First-principles data

Q: What does DFT-r2SCAN give for Mn$_5$Co$_2$ in R$\bar{3}$m, No. 166?
A: The magnetic moment is 0.00 μB/formula unit.

Q: What does DFT-PBEsol give for LiSc$_2$OsO$_6$ in P2$_1$/c, No. 14 (remark: another spin order may be lower)?
A: The magnetic moment is 2.98 μB/formula unit.

Q: What does DFT-r2SCAN give for La$_3$Zr$_5$N$_8$ in R$\bar{3}$m, No. 166?
A: The magnetic moment is 0.00 μB/formula unit.

Q: What does HISS give for Np$_3$Te$_4$ in I$\bar{4}$3d, No. 220?
A: The magnetic moment is 12.93 μB/formula unit.

Task: estimate the HISS result for Cu$_3$FeS$_4$ in I$\bar{4}$2m, No. 121.
Answer: magnetic moment 3.00 μB/formula unit

Task: estimate the r2SCAN+U result for CoSc2O4 in Pnma.
Answer: magnetic moment 0.00 μB/formula unit

Q: What does DFT-r2SCAN give for LaCoF$_6$ in P4$_2$/mcm, No. 132 (remark: another spin order may be lower)?
A: The magnetic moment is 4.0 μB/formula unit.

Task: estimate the DFT-r2SCAN result for Cu$_4$P$_6$N$_{12}$O in I$\bar{4}$3m, No. 217 (remark: another spin order may be lower).
Answer: magnetic moment 4.00 μB/formula unit

Q: What does DFT-r2SCAN give for Y$_2$NiInSn$_5$ in Amm2, No. 38?
A: The magnetic moment is 0.00 μB/formula unit.

Q: What does DFT-r2SCAN give for V$_6$CoSi in Pm$\bar{3}$, No. 200?
A: The magnetic moment is 0.00 μB/formula unit.

Task: estimate the DFT-HSE06 result for orthorhombic Ca$_2$Sn.
Answer: magnetic moment 0.00 μB/formula unit

Q: What does r2SCANh give for Bi$_8$Cd$_{16}$NbSb$_7$O$_{48}$ in R3, No. 146?
A: The magnetic moment is 0.00 μB/formula unit.